Simulation summary

Crystal & Space group & Theory & Remark & Bulk elastic modulus [GPa] \\
\hline
Zr6AgAuZn4 & I4/mmm & SevenNet-l3i5 (machine-learned potential) & doubtful: it relaxed to a cell whose proportions differ from the given one's by over 8% & 110 \\
AuTi4AsC2 & P-6m2, hexagonal & MACE-MPA-0 (machine-learned potential) & - & 143 \\
Ga3Ru3Co2 & R3m, rhombohedral & r²SCAN & - & 202 \\
ZrPd5Al & P4/mmm & r²SCAN & - & 165 \\
Cr2V2C3 & C2/m, monoclinic & r²SCAN & - & 200 \\
Pt7Rh4Ru & P-3m1, trigonal & GGA-PBEsol & - & 295 \\
ZnAu2IrSc4 & R-3m, rhombohedral & r²SCAN & - & 115 \\
Al6NP5 & P3m1, trigonal & PET-MAD-S 1.6 (machine-learned potential) & - & 91 \\
Pt7MnGe2 & I4/mmm, tetragonal & r²SCAN & - & 207 \\
SnSb3 & R-3m, rhombohedral & r²SCAN+rVV10 & - & 34 \\
Cr2As & Fm-3m, cubic & GGA-PBEsol & not the ground state & 154 \\
YMg5Rh & Cmcm & r²SCAN & - & 54 \\
Cu4KSe3 & P4/mmm, tetragonal & r²SCAN & - & 46 \\
BiAsTe & Pnma & r²SCAN & - & 21 \\
Pb3MgS4 & R-3m, rhombohedral & r²SCAN & - & 62 \\
Mo3K2O10 & C2/c, monoclinic & r²SCAN & - & 25 \\